compound	space group	system	theory	result
RbLiInBr₃	P2₁/m, No. 11	-	r²SCAN+rVV10	formation energy relative to the convex hull 50 meV per atom; crystal binding energy relative to isolated atoms 3.03 eV per atom; calculated density 3.50 g cm⁻³
Ra2BiCmO6	C2/m	-	r2SCAN	electron effective mass 0.29 m_0
AgTaF6	P-31c	-	r2SCAN	bulk elastic modulus 10 GPa
TiWSi	Pnma	-	r2SCAN	theoretical band-gap energy (incl. SOC) 0.00 eV
AlAs₀.₄₃₇₅P₀.₅₆₂₅/GaP₀.₈₇₅Sb₀.₁₂₅ heterostructure, pseudomorphic on GaAs(110)	-	-	HSE06+SOC	Ec(GaP₀.₈₇₅Sb₀.₁₂₅) - Ec(AlAs₀.₄₃₇₅P₀.₅₆₂₅) 0.241 eV; Ev(AlAs₀.₄₃₇₅P₀.₅₆₂₅) - Ev(GaP₀.₈₇₅Sb₀.₁₂₅) -0.666 eV; theoretical band gap Eg of AlAs₀.₄₃₇₅P₀.₅₆₂₅ 1.989 eV; theoretical band gap Eg of GaP₀.₈₇₅Sb₀.₁₂₅ 1.564 eV
LaHfNbN3	P21/m	-	r2SCAN	ε1 at 633 nm 6.2; ε″(633 nm) 10
CdZnTe₂	C2/m, No. 12	-	r2SCAN	bulk elastic modulus 35 GPa
C4H8ErNO8	P21	-	r²SCAN+rVV10	m*_DOS (electrons) 5.2 m_0; effective density of states at the conduction band edge at room temperature 3e+20 cm^-3; CB1–CB2 separation 0.04 eV; hole effective mass mh* 9.6 m_0; density-of-states mass md* for holes 11 m_0; effective density of states at the valence band edge at room temperature 9.4e+20 cm^-3
CsCl-type TmCd	-	-	optB88-vdW	ΔHf -0.33 eV per atom
TlInGa2Cl8	P-3	-	r²SCAN+rVV10	volume 29.9 Å³/atom
RbNdO₂	R-3m, No. 166	negative charge carriers (e⁻)	HSE06	peak thermoelectric power factor per relaxation time at room temperature 11 ×10¹⁰ W/(m K² s); peak thermoelectric power factor per relaxation time at 600 K 30 ×10¹⁰ W/(m K² s); peak thermoelectric power factor per relaxation time at 900 K 58 ×10¹⁰ W/(m K² s)
Mn2PtPdNi2	P4/mmm	at 4 GPa	r2SCAN	net magnetic moment μ 1.66 μB/atom
tetradymite-type Bi2Te2Se	R-3m	-	vdW-DF-cx	single-layer E_vac − E_VBM (E_vac − EF for a metal) 5.472 eV; isolated-layer net areal moment density m/A 0 μB per nm²; theoretical difference between the minimum direct gap and the fundamental band gap of the freestanding monolayer 0.34 eV; theoretical Eg(monolayer) − Eg(bulk) 0.79 eV
Ir₃B₂	Fdd2, No. 43	-	r2SCAN	net magnetic moment μ 0.00 μB/atom
NiBi₂	C2/m, No. 12	-	r²SCAN+rVV10	% change in a per 1% change in cell volume 0.46; relative change in lattice constant b (%) for a volume expansion of 1% 0.20; % change in c per 1% change in cell volume 0.28
Ti₃TaN₄	Pm-3m, No. 221	-	r2SCAN	main component Vzz of the EFG tensor at Ti -0.34 ×10²¹ V/m²; electric field gradient asymmetry η at the titanium nucleus 0.00; Ti quadrupolar coupling constant CQ (absolute value) 2.05 MHz; position of the highest-frequency peak in the titanium NQR spectrum 0.440 MHz; main component Vzz of the EFG tensor at Ta 0.00 ×10²¹ V/m²